Computed values

r2SCAN meta-GGA predicts that Sr5SnS6 (space group C2/m) has a unit cell volume of 654.8 Å³ and a number of atoms in the cell of 24. PET-MAD-S 1.6 (machine-learned potential) predicts that zircon-type ZrSiO4 has a conventional cell volume of 262.8 Å³ and a number of formula units Z of 4. GGA-PBEsol predicts that Ga3BN2As2 (space group P1) (remark: doubtful: it relaxed to a cell whose proportions differ from the given one's by over 8%) has a unit cell volume (8 atoms) of 116.3 Å³. MACE-MPA-0 (machine-learned potential) predicts that Sn5Ge7 (space group Cm) has a unit-cell volume of 677.8 Å³, a number of atoms in the cell of 24 and a volume per atom of 28.24 Å³. r2SCAN meta-GGA predicts that TiNb4AlC2 (space group P-6m2) has a unit cell volume (8 atoms) of 118.9 Å³. r2SCAN meta-GGA gives CrFe5Al4 (space group P4/mmm) a unit cell volume (10 atoms) of 122.6 Å³ and a volume per atom of 12.26 Å³. PET-OMat-S+D3(BJ) (machine-learned potential) gives full-Heusler TiFe2Sn a unit cell volume of 213.3 Å³ and a number of formula units Z of 4. r2SCAN+rVV10 gives Gd8O11(O2) (space group P2/m) a conventional cell volume of 592.2 Å³, a number of atoms in the cell of 42 and a volume per atom of 14.10 Å³. GGA-PBEsol predicts that NbAgSi2 (space group P4/nmm) has a unit cell volume (Z = 2) of 121.9 Å³. GGA-PBEsol predicts that SnSrTi2O6 (space group P4/mmm) has a unit cell volume (Z = 1) of 118.8 Å³. GGA-PBEsol gives CdSnP2 chalcopyrite a unit cell volume (16 atoms) of 401.4 Å³ and a volume per atom of 25.09 Å³. r2SCAN+rVV10 gives Pr4GeSbTe2 (space group P2/m) a cell volume V of 255.7 Å³ and a number of atoms in the cell of 8. r2SCAN meta-GGA gives Y2CuAu (space group Fm-3m) a cell volume V (Z = 4) of 352.0 Å³. r2SCAN meta-GGA predicts that In2AlAs2Sb (space group I-4m2) has a cell volume V of 341.5 Å³ and a number of formula units Z of 2. GGA-PBE gives Sr2RuO2S2 (space group Imm2) a unit cell volume (14 atoms) of 259.6 Å³ and a volume per atom of 18.54 Å³. r2SCAN meta-GGA gives NiCu2Be3 (space group P-3m1) a volume of the unit cell (Z = 1) of 55.62 Å³ and a volume per atom of 9.270 Å³. BEEF-vdW gives LaPtSnSi (space group Cmcm) a cell volume (16 atoms) of 370.2 Å³. GGA-PBEsol gives CaInGeH (space group P3m1) a cell volume V of 78.36 Å³ and a number of atoms in the cell of 4. PET-MAD-S 1.6 (machine-learned potential) gives Cd2Hg2S3Se (space group Pmm2) a conventional cell volume (8 atoms) of 212.9 Å³. r2SCAN meta-GGA predicts that BaNb2O3(PO4)2 (space group R-3m) has a unit-cell volume (hexagonal axes) of 706.6 Å³ and a number of atoms in the cell of 48. HSE06 hybrid DFT gives Ra2TlTaO6 (space group Fm-3m) a cell volume (40 atoms) of 611.3 Å³. PET-OMat-S (machine-learned potential) predicts that Y2AuMg (space group Fm-3m) has a volume of the conventional unit cell of 398.0 Å³ and a number of atoms in the cell of 16. rigid-ion Morse (force field) predicts that SnSiO4 (space group I4_1md) has a cell volume V of 245.0 Å³ and a number of atoms in the cell of 24. r2SCAN meta-GGA gives NbIrCo2 (space group Amm2) a volume of the conventional unit cell (16 atoms) of 207.1 Å³.